Simulation summary

| formula | space group | method | result |
|---|---|---|---|
| RhCu$_{3}$ | Pm-3m | DFT-PBE | unit cell volume (Z = 1) 50.81 Å³; volume per atom 12.70 Å³ |
| SnPbCs$_{2}$Br$_{6}$ | P4/mmm | PET-OMAD-S (machine-learned potential) | unit cell volume (Z = 1) 393.4 Å³ |